DFT results

When O2 Pt3 S2 (P4$_{2}$32) is calculated with SevenNet-l3i5 (machine-learned potential), the unit-cell volume (14 atoms) is 225.7 Å³.

We ran PET-MAD-S 1.6+D3(BJ) (machine-learned potential) on Hf1 S4 Zr1 (C2/m) and found that its unit-cell volume is 270.8 Å³ and its number of atoms in the cell is 12.

We ran RPBE on Cu1 La1 O1 Se1 (P4/nmm) and found that its unit-cell volume (Z = 2) is 152.3 Å³ and its volume per atom is 19.04 Å³.

We ran rSCAN on A15 Nb$_{3}$Sb and found that its unit-cell volume is 148.6 Å³ and its number of atoms in the cell is 8.

When H3 Os1 Zr1 (Cmcm) is calculated with DFT (r2SCAN), the unit-cell volume is 179.8 Å³, the number of formula units Z is 4 and the volume per atom is 8.990 Å³.

We ran DFT (r2SCAN) on Ag1 Cs5 P2 (P6$_{3}$/mmc) and found that its unit-cell volume (16 atoms) is 661.3 Å³.

When BaSrCa4O6 (C2/m) is calculated with rigid-ion Morse (force field), the unit-cell volume (24 atoms) is 363.2 Å³.

We ran DFT (PBEsol) on Al3 Nd1 Ni1 Pd1 (P6$_{3}$/mmc) and found that its unit-cell volume (12 atoms) is 202.8 Å³.

We ran DFT (PBE) on wurtzite CdTe (P63mc) and found that its unit-cell volume is 143.6 Å³ and its number of formula units Z is 2.

When C1 N4 Si2 (P2$_{1}$/m) is calculated with GFN1-xTB (tight binding), the unit-cell volume is 130.9 Å³ and the number of atoms in the cell is 14.

We ran SevenNet-l3i5 (machine-learned potential) on Eu3 Mg4 Y1 (P4/mmm) and found that its unit-cell volume is 251.3 Å³ and its number of formula units Z is 1.

When La4 N4 Pd1 Pt1 (Cmmm) is calculated with DFT (r2SCAN), the unit-cell volume is 357.0 Å³ and the number of atoms in the cell is 20.